First-principles data

1. (11-20) 10H-zinc sulfide surface, outermost layer ZnS, subsurface ZnS: DFT-r2SCAN tensile surface stress averaged over directions 0.1 N/m
2. Cd4TeSe3 (space group P-43m), F on Te's site, in the growth that favours it most: r²SCAN+rVV10 with HSE06 band edges (remark: further charges may be stable) formation energy with Fermi level at valence band top (charge +1) 0.07 eV, formation energy with Fermi level at valence band top (charge 0) 1.46 eV, formation energy with Fermi level at valence band top (charge -1) 2.96 eV
3. F₃In₂ (space group C2/m, no. 12): r²SCAN shifted to the HSE06 gap calculated onset above band gap 0.96 eV, onset of direct absorption at 10 per μm 2.95 eV, direct absorption at 589 nm 0.00 per μm, efficiency of an ideal solar cell 0.5 μm thick by direct absorption 5.4 %
4. dicobalt silicide (space group Pnma, no. 62): DFT-r2SCAN mean phonon frequency (Co) 226 cm-1, mean phonon frequency (Si) 322 cm-1
5. B₃CsN₆Ra₄ (space group Im-3m, no. 229): DFT-r2SCAN shear modulus 25 GPa, Young's modulus 66 GPa
6. CsTaB2O6 (space group Pmn21): DFT-r2SCAN strongest Raman line 168 cm-1, strongest Raman line percent of area 55, strongest Raman line efficiency 650 ×10⁻⁹ per cm per sr, total Raman efficiency 1200 ×10⁻⁹ per cm per sr, mean electronic permittivity 3.21
7. Ir₂SiSnSr₂ (space group P4mm, no. 99): DFT-PBEsol volume 23 Å³ per atom
8. CrC (space group Fm-3m), +1.6% biaxial strain in the (110) plane: DFT-r2SCAN volume 9 Å³ per atom
9. KCo(HCO2)3 (space group P6322): r²SCAN+U calculated least direct gap 3.88 eV
10. Al₂CaLa₂O₇ (space group I4/mmm, no. 139), temperature: 300: DFT-r2SCAN lattice thermal conductivity in its best direction at 300 K by the Boltzmann equation in r2SCAN 5.90 W/(m K), mean lattice thermal conductivity with one isotope of each element at 300 K by the Boltzmann equation in r2SCAN 5.25 W/(m K), share of the heat-carrying phonons' scattering that is by four-phonon collisions at 300 K by the Boltzmann equation in r2SCAN 18.8 %, free path beyond which half of the heat is carried at 300 K by the Boltzmann equation in r2SCAN 3.3 nm, lattice thermal conductivity along a at 300 K by the Boltzmann equation in r2SCAN 5.90 W/(m K), lattice thermal conductivity along b at 300 K by the Boltzmann equation in r2SCAN 5.90 W/(m K)
11. Nb₆O₁₁V₃ (space group P-3m1, no. 164): DFT-r2SCAN energy of formation -2.4 eV per atom
12. HMoO₂ (space group P2₁/m, no. 11): r²SCAN+U+rVV10 mean Bader basin volume (Mo) 13.3 Å³, mean Bader basin volume (O) 13.5 Å³, mean Bader basin volume (H) 1.3 Å³
13. CoSc₃ (space group P6₃/mmc, no. 194): DFT-r2SCAN lowest optical phonon at the zone centre (negative if imaginary) -108.5 cm⁻¹
14. CdZnAsCl (space group R3m): DFT-HSE06 calculated least direct gap 0.16 eV, calculated band gap with spin-orbit coupling 0.06 eV, calculated least direct gap with spin-orbit coupling 0.06 eV
15. a-B₇₄N₂₆ (3.061 g/cm3): r²SCAN+rVV10 (remark: a learned potential made the glass; the glass is under strong stress) harmonic heat capacity (100 K) 0.0933 J/(g K), harmonic heat capacity (150 K) 0.256 J/(g K), harmonic heat capacity (200 K) 0.463 J/(g K), harmonic heat capacity (250 K) 0.678 J/(g K), harmonic heat capacity (300 K) 0.882 J/(g K), harmonic heat capacity (400 K) 1.22 J/(g K)
16. Ba₂Bi₂O₇ (space group C2/m, no. 12), -3.6% biaxial strain in the (010) plane, other dimensions held: DFT-r2SCAN calculated band gap 1.6 eV